ordered In0.75Al1.25O3(100) surface (space group Ia-3d, cubic), half a layer of InAl termination above 2 O, from the bulk band edges; r2SCAN; surface ionisation energy: 7.56 eV
GeO, sheet; HSE06; ionisation energy: 6.25 eV
Cs3Co(NO2)6 (space group Fm-3), (100) surface, ending in half a plane of Cs over 2 O, from the bulk band edges; r2SCAN+U; surface ionisation energy: 5.65 eV
Y2MgVO6(001) surface (space group P21/c, monoclinic), 0.5 O (out of 2 O) termination above Y2O2, 2 O, MgV, 2 O, Y2O2, 2 O and MgV, from the bulk band edges; r2SCAN+U; surface ionisation energy: 4.86 eV
Mg2B24C(100) surface (space group P-4n2, tetragonal), 2 B termination above 2 B and B, from the bulk band edges; HSE06; surface ionisation energy: 6.12 eV
CsDySb2Se5 (space group Pnma), (001) surface; r2SCAN+rVV10 (remark: 4f levels left out); surface ionisation energy: 5.20 eV
Y2O2(O2) (space group C2/m), (010) surface, ending in YO2 over YO2, from the bulk band edges; r2SCAN; surface ionisation energy: 4.80 eV
ordered Cd0.25Zn0.75Se(001) surface (space group P-4m2, tetragonal), half a layer of Zn termination above Se and Cd, from the bulk band edges; HSE06; surface ionisation energy: 5.87 eV